We ran r2SCAN on Ti2CrIr (space group Fm-3m) and found that its magnetization is 0.17 T and its spin polarization at the Fermi level is -77 %.

When titanous fluoride (TiF3) (space group Pm-3m) is calculated with PBEsol+DMFT, the largest persistent d-electron local moment in the paramagnet is 0.972 Bohr magnetons and the largest equal-time local magnetic moment of any d shell is 1.209 Bohr magnetons.

When CaNiRuAs2 (space group I-4m2) is calculated with r2SCAN, the magnetic moment per atom is 0.08 μ_B/atom.

We ran r²SCAN+U on Cd4CrPaO8 (space group R3m) and found that its energy offset ΔE to the next same-spin valence band is 0.00 eV.

We ran r²SCAN+rVV10 with HSE06 band edges on monolayer YOBr stacked on monolayer WS2 and found that its CBO (YOBr − WS2) is 1.65 eV.

We ran r2SCAN on TiNbMo (space group Fmm2) and found that its N_3d(E_F) of Ti in states/(eV·Ti atom) is 1.49, its N_4d(E_F) of Nb in states/(eV·Nb atom) is 0.88 and its N_4d(E_F) of Mo in states/(eV·Mo atom) is 0.69.

When Rh2CoAl (space group Fm-3m) is calculated with HSE06, the calculated electronic band gap is 0.00 eV.

When a Cl dopant on an O site in non-crystalline O0.6667Zr0.1667Si0.1667 is calculated with HSE06 (remark: this method missed its lab check; a learned potential made the glass; only 2 of 6 sites gave a value), the standard deviation over sites of the vertical charge transition level above the VBM, charge -1 to 0 is 2.51 eV.

We ran r2SCAN on tetragonal Ba2YCu3O6 and found that its electron mass m* in the basal (ab) plane is 0.66 m_e and its m_e*[001] is 28 m_e.

When Li3Y2PuS6 (space group C2/m) is calculated with r2SCAN, the m_e*[010] is 5.3 m_e and the [10−1]-direction electron mass is 12 m_e.

When TiMn2Ir3 (space group Cmmm) is calculated with r2SCAN, the electric field gradient V_zz at Ti is 0.30 ×10²¹ V/m², the Ti quadrupolar asymmetry parameter η_Q is 0.46, the absolute value of the nuclear quadrupole coupling constant of titanium is 1.81 MHz and the highest zero-field quadrupole resonance frequency of the Ti nuclei is 0.378 MHz.

When a Ru dopant on a Co site (4-fold site) in YCo2P2 (space group P4/nmm) (site fraction 1/16) is calculated with BEEF-vdW, the average DOS within approximately ±0.4 eV of the Fermi level is 0.515 states/eV per atom, the spin polarization near the Fermi level is 5.35 % and the max. atomic spin moment m_s is 0.536 Bohr magnetons.

We ran PBEsol+SOC on Pt7Ni4 (space group P-1) and found that its average DOS within approximately ±0.4 eV of the Fermi level is 1.492 states/eV per atom, its max. atomic spin moment m_s is 0.650 Bohr magnetons and its largest magnitude of the atomic orbital moment μ_L is 0.074 Bohr magnetons.

We ran r²SCAN+rVV10 on RbNiPaTe4 (space group P2_1/m) and found that its shortest Ni–Te distance is 2.46 Å, its shortest Pa–Te distance is 2.96 Å and its shortest Rb–Te distance is 3.53 Å.

We ran HSE06 on Mn2CrTaO6 (space group R3) and found that its calculated smallest direct gap is 3.85 eV and its calculated E_g^SOC is 3.78 eV.

We ran HSE06 on the (10-10) face of La2Cu3Ga6 (space group P-62m) (13.1-Å-thick slab) and found that its average DOS within approximately ±0.2 eV of the Fermi level is 0.440 states/eV per atom.

We ran r²SCAN+rVV10 with HSE06 band edges on P63/mmc WSe2(0001) on P-3m1 Nd2O2Se(0001) (remark: 4f levels left out) and found that its VBO (WSe2 − Nd2O2Se) is -0.450 eV and its CBO (WSe2 − Nd2O2Se) is -2.02 eV.

When C6H3ClF5N (space group P-1) is calculated with r²SCAN+rVV10, the mean Bader charge on carbon atoms is 0.62 e, the mean Bader charge on hydrogen atoms is 0.51 e, the mean Bader charge on nitrogen atoms is -1.20 e, the mean Bader charge on chlorine atoms is -0.72 e and the mean Bader charge on fluorine atoms is -0.66 e.

We ran r²SCAN + SOC on SrMgSn (space group Pnma) (remark: The undoped crystal's own electrons and holes change the coefficient by 10 μV/K or more up to 10¹⁹ per cm³ at 300 K, up to 10²⁰ at 600 K and up to 10²⁰ at 900 K, and the second set's often at heavier doping and lower temperature too. Those values, of which some even have their sign reversed, hang on the overlap, and on giving electrons and holes the same relaxation time. r2SCAN can close a real gap. HSE06 gives these bands no gap) and found that its intrinsic a-axis thermopower at room temperature is 30 μV/K, its intrinsic a-axis thermopower at 600 K is 44 μV/K, its intrinsic a-axis thermopower at 900 K is 36 μV/K, its Seebeck coefficient S_b of the undoped material at room temperature is -53 μV/K, its Seebeck coefficient S_b of the undoped material at 600 K is -99 μV/K and its Seebeck coefficient S_b of the undoped material at 900 K is -105 μV/K.

We ran r2SCAN on ZrFe4Cu (space group F-43m) and found that its formation energy per atom is 0.01 eV/atom.

When ZrMoS4 (space group Pmmn) (+3.6% uniaxial strain along [100]) is calculated with r²SCAN+D3(BJ) (remark: without LO-TO splitting), the highest phonon wavenumber at q = 0 (without LO–TO splitting) is 384 cm⁻¹.

When Cu(110)/trigonal Si3N4(10-10) is calculated with r²SCAN+rVV10, the shortest nearest-neighbor distance across the interface is 1.93 Å and the interface dipole Δ is 0.00447 eV.

We ran r²SCAN0 on yttrium gallium garnet (YGG) and found that its θ_Debye is 599 K. Measurements on it find a Debye temperature of 585 K (garnet, from elastic constants).

When a N dopant on a S site in ZnBe2S3 (space group Fdd2) (Wyckoff site 16b, x = 0.02, y = 0.42, z = 0.62, growth conditions minimizing the defect formation energy) is calculated with r²SCAN with HSE06 band edges, the E_f(q = +1, E_F = E_VBM) is 2.68 eV, the E_f(q = 0, E_F = E_VBM) is 2.68 eV and the E_f(q = -1, E_F = E_VBM) is 3.23 eV.

We ran r2SCAN on W3Mo (space group Cmcm) and found that its bulk modulus B_0 is 309 GPa.

When mercury(II) selenide (HgSe) (space group Pm-3n) is calculated with r²SCAN+rVV10, the CIELAB lightness is 55, the CIELAB a* is 9, the b* coordinate in CIELAB colour space is -2 and the CIELAB chroma is 9.

When FeNb2O6 (space group Pbcn) is calculated with r²SCAN+U, the average volume of iron atoms by Bader partitioning is 9.3 Å^3, the average volume of niobium atoms by Bader partitioning is 9.3 Å^3 and the average volume of oxygen atoms by Bader partitioning is 12.7 Å^3.

When Li4OsH6 (space group R-3c) is calculated with HSE06, the calculated electronic band gap is 4.01 eV.

When Cd3MgS3Se (space group P3m1) is calculated with PBEsol, the atomic volume is 25.0 A^3/atom.

When a C dopant on a P site in calcium monophosphide (CaP) (space group P-62m) (2e site (0, 0, 0.3)) is calculated with HSE06, the (+/0) donor level above the valence band is 0.33 eV, the (+/0) donor level below the conduction band is 0.67 eV, the (0/-) acceptor level above the valence band is 0.82 eV and the (0/-) acceptor level below the conduction band is 0.18 eV.

When a H interstitial in LiTa3O8 (space group C2/c) is calculated with r²SCAN with HSE06 band edges (remark: further charges may be stable), the (+/-) transition level above the valence band is 4.60 eV and the (+/-) transition level below the conduction band is 0.34 eV.

We ran r2SCAN on La2Ni2Zn (space group Immm) and found that its DOS at E_F is 0.77 per eV per atom.